DFT results

| Formula | Space group | Functional | Result |
|---|---|---|---|
| CoGa$_2$Ni | P4/mmm | r²SCAN | resistivity times mean free path along worst axis 11.6 ×10⁻¹⁶ Ω m²; spin polarisation of current 48 % |
| MgScZnZr | P4mm | r²SCAN | resistivity times mean free path along worst axis 28.2 ×10⁻¹⁶ Ω m²; spin polarisation of current -6 % |
| Co$_4$Fe$_3$Zn | P4/mmm | r²SCAN | resistivity times mean free path along worst axis 12.0 ×10⁻¹⁶ Ω m²; spin polarisation of current 94 % |
| Au$_3$BaCu$_2$ | P6/mmm | r²SCAN | resistivity times mean free path along worst axis 21.1 ×10⁻¹⁶ Ω m² |